When orthorhombic Hf3InN (space group Cmcm) is calculated with PBEsol, the volume of the unit cell is 347.0 Å³, the number of atoms in the cell is 20 and the volume per atom is 17.35 Å³.

We ran PBE on tetragonal Zn2SSe (space group P-4m2) and found that its cell volume (4 atoms) is 87.15 Å³ and its volume per atom is 21.79 Å³.